Calculated properties

| Crystal | Symmetry | Method | Result |
|---|---|---|---|
| Cd$_3$CSe | Pmmm, #47 | LDA | volume of the unit cell 101.1 Å³; number of formula units Z 1; volume per atom 20.23 Å³ |
| NbCu$_5$ | R-3c, #167 | MACE-MPA-0 (machine-learned potential) | unit-cell volume (hexagonal axes) 478.0 Å³; number of formula units Z 6 |
| Ba$_2$Co$_2$O$_5$ | Ima2, #46 | PBE+U | volume of the conventional unit cell 549.4 Å³; number of atoms in the cell 36 |
| TiAg2In | P4mm | PBEsol | volume of the conventional unit cell (4 atoms) 70.57 Å³ |
| In$_2$Si$_2$S$_3$O$_3$ | P1, #1 | PBEsol | volume of the unit cell 171.0 Å³; number of atoms in the cell 10; volume per atom 17.10 Å³ |
| KAcTe2 | Fm-3m | r²SCAN+rVV10 | volume of the unit cell 541.9 Å³; number of formula units Z 4 |
| BaPtSb | P-6m2, #187 | PET-MAD-S 1.6 (machine-learned potential) | unit cell volume (Z = 1) 89.28 Å³; volume per atom 29.76 Å³ |
| Co9Ru9InGaAl16 | Pmmm | r²SCAN | conventional cell volume 453.6 Å³; number of formula units Z 1 |
| RhNi$_5$Cu$_4$ | P4/mmm, #123 | SOGGA | unit-cell volume (10 atoms) 109.9 Å³ |
| La$_5$Pd$_5$Pt$_2$ | C2/m, #12 | r²SCAN | volume of the conventional unit cell (Z = 2) 576.7 Å³ |
| Sr2CaGa3Ge3H3 | R3 | PBE | unit cell volume (hexagonal axes, 36 atoms) 699.5 Å³ |
| GGG garnet | - | optB86b-vdW | unit-cell volume (Z = 8) 1918 Å³ |
| MgLu$_2$RhO$_6$ | R-3, #148 | HSE06 | unit cell volume (hexagonal axes, Z = 3) 347.3 Å³; volume per atom 11.58 Å³ |
| AlInN$_2$ | P-4m2, #115 | revTPSS | cell volume V 51.73 Å³; number of formula units Z 1 |
| BaIn$_2$SiTeS$_5$ | P3$_1$, #144 | HSE06+D3 | cell volume 771.0 Å³; number of atoms in the cell 30 |
| GeSi$_2$Te$_5$ | P2$_1$/c, #14 | r²SCAN+rVV10 | volume of the unit cell 1045 Å³; number of atoms in the cell 32 |
| InI (indium monoiodide) | Cmcm, #63 | vdW-DF-cx | unit cell volume (8 atoms) 281.8 Å³ |
| wurtzite BeTe | P63mc | r²SCAN | unit cell volume (Z = 2) 90.92 Å³ |
| RuAgCo2Al4 | I4/mmm | BEEF-vdW | unit cell volume (16 atoms) 212.4 Å³ |
| MoRhCu$_4$ | F-43m, #216 | r²SCAN | volume of the conventional unit cell (Z = 4) 296.1 Å³ |
| Eu2CuZn | R3m | r²SCAN+D3(BJ) | conventional cell volume (hexagonal axes, Z = 3) 325.5 Å³ |
| α-cristobalite silicon dioxide | P4$_1$2$_1$2, #92 | SevenNet-0 (machine-learned potential) | conventional cell volume 184.4 Å³; number of atoms in the cell 12 |
| Co$_3$(BO$_3$)$_2$ (cobalt(II) orthoborate) | R3c, #161 | r²SCAN | volume of the unit cell (hexagonal axes) 695.0 Å³; number of atoms in the cell 66; volume per atom 10.53 Å³ |
| NaZn4As3 | P4/mmm | PBEsol | unit cell volume 161.4 Å³; number of formula units Z 1 |